Calculated properties

1. VS2O8 [C2/m], at 300 K: r2SCAN+U+rVV10 constant-volume heat capacity 2.10 MJ/(m³ K)